Computed values

Crystal; Symmetry; System; Functional; Formation energy [eV per atom]
TaRu5; P-62m; -; r2SCAN; -0.10
Hf3AlB8; P6/mmm; -; r2SCAN; -0.76
WAl4; Cm; on the r2SCAN structure; RPA; -0.18
La2Ni4Sn3Ge; P-4m2; -; r2SCAN; -0.58